First-principles data

rhombohedral InO6ScSnSr (space group #146)
functional: r2SCAN
remark: doubtful
hole conductivity effective mass (directional harmonic mean): 2.556 m_0

tetragonal Cu2LaO2ScTe2 (space group #99)
functional: r2SCAN
hole conductivity effective mass (directional harmonic mean): 0.436 m_0